* tetragonal ordered Ga<sub>0.5</sub>Al<sub>0.5</sub>Sb in #115, biaxial ε<sub>∥</sub> = +2.25%, (001) plane: PET-OMat-S+D3(BJ) (machine-learned potential) volume 30 Å³ per atom
* hexagonal Y<sub>2</sub>Co<sub>2</sub>Br in #194: r²SCAN (remark: the magnetic order is undecided) max. atomic moment 1.66 μB, magnetisation μ<sub>0M</sub> 0.30 T, modulus of the electron spin polarization P(E<sub>F</sub>) 5 %, lowest energy among non-FM spin configurations, referenced to FM 1 meV per magnetic atom
* cubic CaHfF<sub>6</sub> in #225: G0W0 with the Bethe-Salpeter equation (from r2SCAN) computed optical bandgap at the G0W0/BSE level 9.60 eV, lowest G₀W₀-BSE excitation energy at Q = 0 9.60 eV, computed E<sub>b</sub> of the optical-gap exciton 2.33 eV
* α-BeCl<sub>2</sub> in #72: r2SCAN+rVV10 calculated density 2.04 g/cc, cohesion energy 3.86 eV/atom [measured: density 1.9 g/cm³ (orthorhombic); BeCl2 (phase not stated): cohesive energy 1058.1 kJ/mol, or 3.6555 eV per atom (298 K, standard enthalpy of atomisation)]
* monoclinic Bi<sub>2</sub>CoHfO<sub>6</sub> in #14: r2SCAN+U computed band gap 3.1 eV
* cubic perovskite RbZnF<sub>3</sub>: GW (G₀W₀@PBE) computed band gap 7.4 eV
* trigonal Nb<sub>2</sub>CSe<sub>2</sub> in #156: r2SCAN+rVV10 sliding barrier ΔE<sub>slide</sub> 2.17 meV Å⁻²
* YAlN2 in P3m1: MACE-MPA-0 (machine-learned potential) formation energy -1.3 eV/atom
* rhombohedral BiSbSe<sub>3</sub> in #160, 2D sheet, 1-layer: PBE+D3(BJ) (remark: doubtful) surface ionization energy 5.6 eV
* K2Pd3S4 in Fmmm: r2SCAN+rVV10 volume 23 Å³ per atom
* orthorhombic HfTaB<sub>4</sub> in #47: GGA-PBEsol polycrystalline longitudinal elastic wave velocity v<sub>l</sub> 7.180 km/s, shear sound speed (polycrystalline) 4.500 km/s, Debye temperature derived from elastic moduli 700.2 K
* orthorhombic Na<sub>2</sub>BaPb in #59: r²SCAN formation energy -0.4 eV/atom
* InTiTaO6 in P42: r²SCAN formation energy -2.8 eV/atom
* CsTlGe2I6 in R3: r2SCAN+rVV10 volume 41 Å³ per atom
* orthorhombic WO<sub>2</sub> in #31: r²SCAN shear modulus G 119 GPa, Young modulus 299 GPa
* La2O(CN2)2 in Pm: r²SCAN volume 15 Å³ per atom
* Na2SnSb2 in I-42d: r2SCAN+rVV10 computed E<sub>P</sub> at the smallest direct gap 2.45 eV, computed absorption onset relative to the band gap 0.11 eV
* rhombohedral Al<sub>2</sub>Hf<sub>5</sub>N<sub>3</sub> in #166: r²SCAN calculated density 11.09 g/cc, energy relative to competing phases 33 meV per atom, cohesion energy 6.65 eV/atom, density of states at the Fermi level 0.34 per eV per atom
* orthorhombic VNiP in #62: a learned potential, quasi-harmonic to first order, on a structure that the potential relaxed and DFT didn't direction-averaged linear CTE at 300 K (MLIP) 9.1 ppm/K, average coefficient of linear thermal expansion between 300 and 1000 K from a machine-learned interatomic potential 10.1 ppm/K, thermodynamic Grüneisen parameter at 300 K computed with a machine-learned interatomic potential 1.86, constant-volume temperature derivative of pressure at 300 K from a machine-learned force field 5.73 MPa/K, linear thermal expansion coefficient along the a axis at 300 K from a machine-learning potential 9.5 ppm/K, α<sub>b</sub> (300 K, MLIP) 8.3 ppm/K
* tetragonal URePN in #129: r²SCAN calculated density 12.60 g/cc, energy relative to competing phases 73 meV per atom, cohesion energy 6.34 eV/atom, density of states at the Fermi level 0.70 per eV per atom
* hexagonal LiBC in #194, under 6 GPa: GGA-PBEsol lowest optical phonon frequency at Γ (imaginary shown as negative) 195.6 cm^-1, lattice thermal conductivity (κ<sub>xx</sub> + κ<sub>yy</sub> + κ<sub>zz</sub>)/3 at 300 K 97.81 W/mK, phonon thermal conductivity perpendicular to the c-axis at 300 K 133.3 W/mK, average lattice thermal conductivity of the isotopically pure crystal at 300 K 112.7 W/mK
* orthorhombic KI<sub>3</sub>Cl<sub>2</sub> in #63: r2SCAN+rVV10 volume 38 Å³ per atom
* orthorhombic GdPtAu in #44: r²SCAN calculated density 14.24 g/cc, cohesion energy 5.31 eV/atom, density of states at the Fermi level 0.411 per eV per atom
* hexagonal Li<sub>2</sub>SrCa<sub>2</sub>O<sub>4</sub> in #194: r²SCAN formation energy -2.7 eV/atom